DFT results

Task: estimate the r²SCAN+rVV10 result for Nb3TeI4Cl3 [P3m1].
Answer: unit cell volume 323.0 Å³, number of formula units Z 1 and volume per atom 29.36 Å³

Task: estimate the r2SCAN result for Rh7Ga8 [#139].
Answer: unit cell volume 411.9 Å³ and number of atoms in the cell 30

Task: estimate the r2SCAN result for MgHgTe2 [R3m].
Answer: unit cell volume (hexagonal axes) 414.4 Å³ and number of formula units Z 3

Task: estimate the r2SCAN result for Sc4As3Se [#139].
Answer: unit cell volume (16 atoms) 327.0 Å³

Q: What does PBEsol give for ordered Cs0.5Rb0.5S [#44]?
A: The unit cell volume is 309.9 Å³ and the number of atoms in the cell is 8.

Q: What does PET-OMAD-S (machine-learned potential) give for AuIn4AlTe8 [#111]?
A: The unit cell volume is 465.4 Å³, the number of atoms in the cell is 14 and the volume per atom is 33.24 Å³.

Task: estimate the PBE result for gamma′-Fe4N [Pm-3m].
Answer: unit cell volume (5 atoms) 54.45 Å³ and volume per atom 10.89 Å³

Q: What does WC give for CuAgIn [#9]?
A: The unit cell volume is 203.5 Å³ and the number of atoms in the cell is 12.

Task: estimate the optB88-vdW result for SrZn4Si3 [#123].
Answer: unit cell volume (8 atoms) 148.6 Å³

Q: What does PBEsol give for rock-salt ScN [#225]?
A: The unit cell volume (Z = 4) is 89.47 Å³.

Q: What does r2SCAN give for Cu2InGaTe4 [#42]?
A: The unit cell volume (32 atoms) is 921.1 Å³ and the volume per atom is 28.79 Å³.

Task: estimate the PET-OMAD-S (machine-learned potential) result for Cs2K2HgSb2 [#166].
Answer: unit cell volume (hexagonal axes, 21 atoms) 1013 Å³ and volume per atom 48.23 Å³

Q: What does vdW-DF-cx give for ZrTiTa12 [R-3]?
A: The unit cell volume (hexagonal axes) is 753.2 Å³ and the number of atoms in the cell is 42.

Task: estimate the PET-OMat-S (machine-learned potential) result for InFeTa2O8 [#8].
Answer: unit cell volume (Z = 2) 335.1 Å³

Task: estimate the PBE result for La3Ni8B6 [Fmmm].
Answer: unit cell volume (Z = 4) 836.4 Å³ and volume per atom 12.30 Å³

Task: estimate the LDA result for WRh4 [I4/mmm].
Answer: unit cell volume (10 atoms) 136.7 Å³ and volume per atom 13.67 Å³

Task: estimate the PBE+U result for Li4Mn5Fe3O16 [Cm].
Answer: unit cell volume 570.1 Å³, number of formula units Z 2 and volume per atom 10.18 Å³

Q: What does r2SCAN give for Ti2Ag [Fmmm]?
A: The unit cell volume (12 atoms) is 204.9 Å³.

Q: What does PBEsol give for rock-salt LaSe [Fm-3m]?
A: The unit cell volume (Z = 4) is 218.1 Å³ and the volume per atom is 27.26 Å³.

Task: estimate the r2SCAN result for Mo2N [#166].
Answer: unit cell volume (hexagonal axes) 108.0 Å³, number of formula units Z 3 and volume per atom 12.00 Å³

Q: What does r2SCAN give for Zr4Al2C5 [#164]?
A: The unit cell volume (11 atoms) is 138.3 Å³.

Q: What does r²SCAN+rVV10 give for C12H18Cl2N2O2 [P-1]?
A: The unit cell volume (Z = 1) is 335.2 Å³.

Task: estimate the MACE-MPA-0 (machine-learned potential) result for Y4N3 [#166].
Answer: unit cell volume (hexagonal axes) 365.2 Å³, number of formula units Z 3 and volume per atom 17.39 Å³

Q: What does MACE-MPA-0 (machine-learned potential) give for Mg2CdZnTe4 [Pm]?
A: The unit cell volume is 271.9 Å³ and the number of formula units Z is 1.